Computed values

CdHgSe2 (space group P3m1, #156) by DFT-PBE => unit cell volume 121.3 Å³, number of atoms in the cell 4
LuBO3 (space group Cmcm, #63) by DFT-r2SCAN => unit cell volume (20 atoms) 233.4 Å³, volume per atom 11.67 Å³
Mo (space group Im-3m, #229) by DFT-HSE06 => cell volume V 30.85 Å³, number of atoms in the cell 2, volume per atom 15.43 Å³
hexagonal close-packed Ru by CHGNet 0.3.0 (machine-learned potential) => unit cell volume (2 atoms) 27.92 Å³
FrRbLuInI6 (space group F-43m, #216) by DFT-PBEsol => cell volume V (40 atoms) 1879 Å³
HfSeTe (space group P21/m, #11) by PBE+D3(BJ) => volume of the unit cell (Z = 2) 162.1 Å³
YMn5Al7 (space group Cm, #8) by DFT-r2SCAN => unit cell volume (Z = 2) 405.9 Å³
Zr2SnS2Se4 (space group P3m1, #156) by r2SCAN+D3(BJ) => volume of the conventional unit cell 222.4 Å³, number of formula units Z 1
Pd5Cu12As6 (space group P31m, #157) by DFT-r2SCAN => volume of the unit cell (Z = 1) 326.6 Å³
orthorhombic SrSnO3 (space group Pnma) by DFT-r2SCAN => volume of the unit cell (20 atoms) 266.5 Å³
BaMgPF (space group P4/nmm, #129) by AM05 => unit cell volume 174.4 Å³, number of formula units Z 2
CsMnBr3 (space group Pm-3m, #221) by DFT-PBEsol => unit cell volume 148.0 Å³, number of formula units Z 1
K2Ti2O5 (space group C2/m, #12) by SevenNet-0+D3(BJ) (machine-learned potential) => cell volume 281.9 Å³, number of atoms in the cell 18
Sc2RuB6 (space group Pmma, #51) by DFT-PBE => unit cell volume (Z = 2) 172.6 Å³, volume per atom 9.590 Å³
Ag3CuS2 (space group I41/amd, #141) by B3LYP => volume of the unit cell (48 atoms) 1064 Å³, volume per atom 22.17 Å³
Y3AuZn2Al3 (space group P-62m) by DFT-PBEsol => unit-cell volume 178.2 Å³, number of formula units Z 1
Ga2STe2 (space group R-3m) by vdW-DF2 => unit cell volume (hexagonal axes, Z = 3) 440.8 Å³
EuB6 (space group Pm-3m, #221) by DFT-PBE => unit cell volume 71.75 Å³, number of atoms in the cell 7
ZrMo5 (space group Cmmm) by DFT-r2SCAN => cell volume 197.5 Å³, number of atoms in the cell 12
Rb2SrCl4 (space group I-42d, #122) by DFT-r2SCAN => volume of the conventional unit cell 836.6 Å³, number of formula units Z 4, volume per atom 29.88 Å³
SnC (space group P-6m2, #187) by DFT-PBE => unit cell volume 29.69 Å³, number of atoms in the cell 2
GaGeO3 (space group C2/c) by DFT-r2SCAN => unit cell volume (40 atoms) 486.0 Å³
ScAlO3 perovskite by r2SCAN0 => unit-cell volume (20 atoms) 182.4 Å³
Cs3TaSe2Po2 (space group Fmm2) by r2SCAN+rVV10 => volume of the unit cell 1444 Å³, number of formula units Z 4
Hf2Ru (space group P4/mmm, #123) by HISS => conventional cell volume 112.4 Å³, number of formula units Z 2
NiAs-type CrSb by DFT-PBEsol => unit cell volume 77.18 Å³, number of formula units Z 2
Rh2TlAl (space group P4/mmm, #123) by DFT-r2SCAN => unit-cell volume 61.88 Å³, number of formula units Z 1
MgSc2C (space group R-3m, #166) by HSE12s => unit cell volume (hexagonal axes) 231.3 Å³, number of atoms in the cell 12
InGaAl2N4 (space group P-4m2, #115) by DFT-r2SCAN => conventional cell volume (8 atoms) 94.66 Å³
NaLuTe2 (space group Fd-3m, #227) by DFT-PBE => cell volume 1978 Å³, number of formula units Z 16
ZrAl2 (space group P6/mmm, #191) by DFT-r2SCAN => unit cell volume 53.85 Å³, number of formula units Z 1
V11Cr (space group Cmmm, #65) by DFT-r2SCAN => cell volume (24 atoms) 313.8 Å³